First-principles data

r²SCAN gives hexagonal AlNi3Nb2 (P6_3/mmc) an electric field gradient (EFG) V_zz at niobium nuclei of -0.29 ×10²¹ V/m², an EFG asymmetry parameter η at the Nb site of 0.00, a magnitude of e²qQ/h at the Nb site of 2.23 MHz, a highest zero-field quadrupole resonance frequency of the Nb nuclei of 0.372 MHz, an electric field gradient (EFG) V_zz at nickel nuclei of 1.23 ×10²¹ V/m² and an EFG asymmetry parameter η at the Ni site of 0.89.
r²SCAN predicts that orthorhombic TlLi2 (Cmcm) has a Tl 6s orbital occupancy per atom of 1.5, an E_F-referenced center of mass of the occupied Tl 6s partial DOS of -6.60 eV, a Tl 6p orbital occupancy per atom of 2.7 and an E_F-referenced center of mass of the occupied Tl 6p partial DOS of -1.66 eV.
r²SCAN predicts that CaSnGeO5 (C2/c) has a Sn 5s orbital occupancy per atom of 0.6, a barycentre of the filled part of the Sn 5s band referenced to the valence band edge E_v of -6.45 eV, a Sn 5p orbital occupancy per atom of 0.9, a barycentre of the filled part of the Sn 5p band referenced to the valence band edge E_v of -3.78 eV, a Ge 4s orbital occupancy per atom of 0.5 and a barycentre of the filled part of the Ge 4s band referenced to the valence band edge E_v of -6.93 eV.
r²SCAN predicts that orthorhombic Co4CaSr3N4 (Pmmm) has a ΔH_f of -0.6 eV per atom.
r²SCAN gives hexagonal In3Ir2Mg3 (P-62m) an elastic modulus c11 of 131 GPa, an elastic modulus c12 of 79.9 GPa, an elastic modulus c13 of 59.4 GPa, an elastic modulus c33 of 130 GPa and an elastic modulus c44 of 43.8 GPa.
r²SCAN predicts that monoclinic URbO3Cl (P2_1/m) has a ΔE_hull of 0.0 meV per atom, an E_coh of 5.60 eV per atom, a mass per unit volume of 5.30 g cm⁻³ and an energy of formation including the spin-orbit interaction of -2.948 eV per atom.
r²SCAN gives hexagonal Y5Si3H (P6_3/mcm) a crystal elongation from the Wulff construction of 1, a degree of flatness of the equilibrium particle shape of 1.27, a percentage area of the main crystallographic form in the equilibrium habit of 34 %, a Wulff-averaged surface energy of 1.26 J/m2, a 5 nm particle formation energy of -0.587 eV per atom and a sphericity of the Wulff shape of 0.96.
revM11 predicts that CdZnGeO4 (Imma) has a computed E_g^dir of 7.995 eV.
r²SCAN gives Gd3Si5 on AlN(0001) a specific interface energy γ_i of 1.84 J/m2.
GGA-PBEsol gives a (110) slab of M-gadolinium niobate (9.6 Å thick layer) a largest atomic spin magnetic moment of 6.872 μ_B.
HSE gives MAX-phase GaMo2C a computed electronic band gap of 0.0 eV. In experiments on it, the band gap is 0 eV (MAX phase, a metal, no gap).
r²SCAN gives monoclinic CuBi2SbO6 (P2_1/c) an elastic modulus c46 of -5.7 GPa.
r²SCAN predicts that Na2YSbTe4 (P2/m) has a wavenumber of the lowest-lying optical phonon at the Brillouin zone centre (negative if imaginary) of 43.07 cm-1, a relative permittivity ε_r (electronic contribution, averaged over directions) of 9.462 and a static refractive index n(0) averaged over directions of 3.076.
r2SCAN+rVV10 gives monoclinic NpCs3Br6 (P2_1/c) a saturation magnetic polarisation J_s of 0.11 T.
r2SCAN+SOC gives a (10-10) slab of hexagonal InPtSr (P-62m) (19.7 Å thick layer) (remark: doubtful: it includes the strain energy of another functional's geometry) an E_surf of 0.8 J/m2.
HSE06+D3 gives LiMgPO4 (Pnma) a high-frequency dielectric constant ε_∞ of 2.56.
a learned potential predicts that amorphous Al26.8Si7.6Ti3.4O62.2 has a ρ_mass of 2.843 g cm⁻³, an atomic number density of 81.749 atoms/nm³ and an average coordination number of the cations of 4.431.
r2SCAN+rVV10 with HSE06 band edges gives PtS(101) (P4_2/mmc) on top of HfZrO4(001) (P2_1) [ferroelectric hafnia (100)] a VBO (PtS − HfZrO4) of 3.15 eV and a CBO (PtS − HfZrO4) of -1.00 eV.
r2SCAN+rVV10 predicts that triclinic Rb3SbH2 (P-1) has a ΔH_f of -0.3 eV per atom.
GGA-PBEsol gives orthorhombic lanthanum gallate (under +1.2% shear between [100] and [010]) a wavenumber of the lowest-lying optical phonon at the Brillouin zone centre (negative if imaginary) of 73.65 cm-1, a relative permittivity ε_r (electronic contribution, averaged over directions) of 5.077 and a static refractive index n(0) averaged over directions of 2.253.
G0W0@HSE06 gives orthorhombic NdAsSe (Amm2) (start: HSE06) (remark: 4f levels left out) a lowest direct QP gap from one-shot GW starting from HSE06 of 0.64 eV.
r2SCAN with HSE06 band edges predicts that O-site Cl (Cl_O) in α-magnesium sulfate (8g site at (0.23, 0.46, 0.25)) has a (0/-) level relative to the valence band maximum of 4.58 eV and a (0/-) level's depth below the conduction band minimum of 3.21 eV.
the study of adsorption in the RPA (on RPBE's orbitals and structures) predicts that the (001) surface of Ru2TiAl (Pmma) (sites: 2) has an energy of on-top CO relative to the most favourable alternative site in the random-phase approximation of -0.67 eV.
r²SCAN predicts that orthorhombic Al11Y3 (Immm) has a ⟨q_Bader⟩(Y) of 1.50 e and a ⟨q_Bader⟩(Al) of -0.41 e.
r2SCAN+rVV10 gives monoclinic Rb2PoS3 (P2_1/c) a ΔE_hull of 0.0 meV per atom, an E_coh of 3.07 eV per atom, a mass per unit volume of 3.85 g cm⁻³ and an energy of formation including the spin-orbit interaction of -0.794 eV per atom.
r²SCAN gives hexagonal In3La10As3 (P-62m) a number of electrons per f.u. not assigned to any atom of 0.31.
r2SCAN+rVV10 gives rhombohedral GeAs2Se4 (R-3m) an elastic modulus c11 of 117 GPa, an elastic modulus c12 of 31.6 GPa, an elastic modulus c13 of 22.8 GPa, an elastic modulus c33 of 47.5 GPa, an elastic modulus c44 of 25.0 GPa and an elastic modulus c14 of 10.3 GPa.
r2SCAN+rVV10 and r2SCAN predicts that tetragonal zinc bromide (ZnBr2) (I4_1/acd) has a Froehlich coupling parameter of the electron polaron of 1.40, an electron polaron binding energy of 32 meV, a polaronic electron mass of 0.43 m0, a Fröhlich α (holes) of 3.41, a hole polaron binding energy of 79 meV and a mean energy of the longitudinal polar phonons of 22 meV.
r2SCAN+rVV10 predicts that tetragonal BiMgSrF (P4/nmm) (at T = 300 K) has a third-order force as a percentage of the second-order force for classical thermal displacements of 21, a 100 × τ_4ph⁻¹/τ_total⁻¹ for heat-carrying modes of 9 and a Wigner coherence term as a percentage of total κ_L of 4.
r2SCAN + SOC gives conduction electrons in monoclinic W2GaLiO8 (P2/c) (remark: The electrons are so heavy that they may hop rather than move in bands, which the calculation assumes) a Seebeck coefficient α for a doping density of 1e+18/cm³ at 300 K of -707 μV/K, a Seebeck coefficient α for a doping density of 1e+19/cm³ at 300 K of -508 μV/K, a Seebeck coefficient α for a doping density of 1e+20/cm³ at 300 K of -313 μV/K and a Seebeck coefficient α for a doping density of 1e+21/cm³ at 300 K of -133 μV/K.
r²SCAN predicts that hexagonal Hf2CP (P6_3/mmc) has a vibrational free energy at 50 K of 51 meV per atom, a vibrational free energy at 100 K of 49 meV per atom, a vibrational free energy at 200 K of 37 meV per atom, a vibrational free energy at 298 K of 15 meV per atom, a vibrational free energy at 600 K of -89 meV per atom and a vibrational free energy at 1000 K of -284 meV per atom.
r²SCAN gives La3Zn4Al2 (C2/m) (remark: metallic, and in good metals electrons carry most of the heat) a Pugh's ratio B/G of 1.73, a longitudinal speed of sound of 4.27 km s⁻¹, a transverse speed of sound of 2.44 km s⁻¹, a mean sound speed of 2.71 km s⁻¹, a Debye temperature T_D of 281 K and a minimum lattice contribution to the thermal conductivity of 0.62 W/m·K.